Calculated properties

1. Zn2AuPdSr2 (Pmc21, no. 26): LDA (remark: doubtful: it includes the strain energy of another functional's geometry) energy of mixing from SrPdZn and SrAuZn in the Pnma structure -0.473 meV/atom